Computed values

M-type lutetium tantalate [No. 15] / MS0 / conventional cell volume (Z = 4) 285.1 Å³
trigonal ZrTiNbN3 [No. 156] / GGA-PBE / cell volume 65.54 Å³ / number of atoms in the cell 6
tetragonal CaPt3B [No. 99] / PET-OMat-S (machine-learned potential) / conventional cell volume (Z = 1) 80.37 Å³ / volume per atom 16.07 Å³
monoclinic Cs2K2Cd4As3P [No. 8] / HISS / volume of the conventional unit cell 766.2 Å³ / number of atoms in the cell 24 / volume per atom 31.93 Å³
orthorhombic HfGeO4 (hafnium germanate) [No. 65] / r²SCAN / unit cell volume (12 atoms) 130.8 Å³
LaH2I [R-3m] / PET-MAD-S 1.6+D3(BJ) (machine-learned potential) / unit cell volume (hexagonal axes) 497.5 Å³ / number of atoms in the cell 24
SrNi2Si [Pmmn] / PET-OMat-S (machine-learned potential) / unit cell volume 148.6 Å³ / number of atoms in the cell 8
trigonal KAlMo2O8 (potassium aluminum molybdate) [No. 164] / LC-ωPBE / cell volume V (Z = 1) 191.1 Å³
trigonal CsScCuF6 [No. 149] / SevenNet-0 (machine-learned potential) / unit-cell volume (Z = 1) 170.9 Å³ / volume per atom 18.99 Å³
tetragonal Sr4Zn8SnGeSi6 [No. 121] / GGA-PBEsol / unit cell volume 775.7 Å³ / number of formula units Z 2
zhangpeishanite (BaFCl) / GGA-PBEsol / unit cell volume (6 atoms) 136.6 Å³
Ca2Ce3NpN6 [C2/m] / r²SCAN / unit-cell volume (24 atoms) 379.9 Å³
rhombohedral TiTaC2 [No. 166] / r²SCAN / cell volume V (hexagonal axes, 12 atoms) 127.8 Å³
MgCd3SeTe3 [Amm2] / PET-MAD-S 1.6 (machine-learned potential) / cell volume 530.9 Å³ / number of formula units Z 2
rhombohedral Rb2CdSnCl6 [No. 148] / LDA / conventional cell volume (hexagonal axes, 30 atoms) 850.6 Å³
monoclinic NbW4S5Se5 [No. 8] / r2SCAN+D3(BJ) / volume of the unit cell (Z = 2) 583.3 Å³